Simulation summary

| compound | symmetry | functional | result |
|---|---|---|---|
| LaZn2Sb2 | Cmcm | r²SCAN | shortest Zn–Zn distance 2.58 angstrom; Zn–Sb nearest-neighbor distance 2.88 angstrom; shortest Sb–Sb distance 3.03 angstrom; La–Sb nearest-neighbor distance 3.26 angstrom |
| GdRh5Si3 | P63/m | r²SCAN | Rh–Si nearest-neighbor distance 2.31 angstrom; Gd–Rh nearest-neighbor distance 3.06 angstrom |
| YZr2Ni9 | P4/mmm | r²SCAN | Zr–Ni nearest-neighbor distance 2.59 angstrom; shortest Ni–Ni distance 2.61 angstrom; Y–Ni nearest-neighbor distance 2.65 angstrom |
| Mg2Pd4In3 | P-3m1 | r²SCAN | Pd–In nearest-neighbor distance 2.72 angstrom; Mg–Pd nearest-neighbor distance 2.73 angstrom |
| C6 Fe1 K1 N3 O3 | R$\bar{3}$, No. 148 | r²SCAN+rVV10 | C–O nearest-neighbor distance 1.14 angstrom; C–N nearest-neighbor distance 1.16 angstrom; Fe–C nearest-neighbor distance 1.80 angstrom; K–N nearest-neighbor distance 2.78 angstrom |
| Cr2 O9 P2 Zn1 | Pnma, No. 62 | r²SCAN+U | P–O nearest-neighbor distance 1.49 angstrom; Cr–O nearest-neighbor distance 1.91 angstrom; Zn–O nearest-neighbor distance 2.02 angstrom |
| Cl2 Cu1 F2 Rb2 | I4/mmm, No. 139 | r²SCAN+U | Cu–F nearest-neighbor distance 2.24 angstrom; Cu–Cl nearest-neighbor distance 2.27 angstrom; Rb–F nearest-neighbor distance 2.89 angstrom |
| Cs2 P2 S6 | Immm, No. 71 | r²SCAN+rVV10 | P–S nearest-neighbor distance 1.97 angstrom; Cs–S nearest-neighbor distance 3.60 angstrom |
| Ca1 Mg1 Zn1 | P$\bar{6}$2m, No. 189 | r²SCAN | Mg–Zn nearest-neighbor distance 2.83 angstrom; Ca–Zn nearest-neighbor distance 3.15 angstrom |
| As2 Ba3 Na3 P1 | P$\bar{6}$2m, No. 189 | r²SCAN+rVV10 | Na–P nearest-neighbor distance 3.05 angstrom; Na–As nearest-neighbor distance 3.12 angstrom; Ba–P nearest-neighbor distance 3.28 angstrom |
| Na3Np3PuS8 | R-3m | r²SCAN | Pu–S nearest-neighbor distance 2.75 angstrom; Np–S nearest-neighbor distance 2.79 angstrom; Na–S nearest-neighbor distance 2.94 angstrom |
| Pa1 Rb3 S4 | Cmmm, No. 65 | r²SCAN+rVV10 | Pa–S nearest-neighbor distance 2.54 angstrom; Rb–S nearest-neighbor distance 3.19 angstrom |
| BaRh6Sb4 | P-6m2 | r²SCAN | Rh–Sb nearest-neighbor distance 2.64 angstrom; Ba–Sb nearest-neighbor distance 3.29 angstrom |
| Rh1 Sb1 Sc1 | F$\bar{4}$3m, No. 216 | r²SCAN | Rh–Sb nearest-neighbor distance 2.72 angstrom; Sc–Rh nearest-neighbor distance 2.72 angstrom |
| Mg3 Ni1 Y4 | P4/mmm, No. 123 | r²SCAN | Y–Ni nearest-neighbor distance 2.98 angstrom; Y–Mg nearest-neighbor distance 3.28 angstrom |
| Cd1 Sc1 Sn1 | Cmmm, No. 65 | r²SCAN | shortest Cd–Cd distance 3.04 angstrom; Sc–Sn nearest-neighbor distance 3.04 angstrom |